First-principles data

- orthorhombic titanium molybdenum boride (Ti₃Mo₃B₄) (Amm2): r2SCAN elastic shear modulus 193 GPa, Young's modulus of elasticity 462 GPa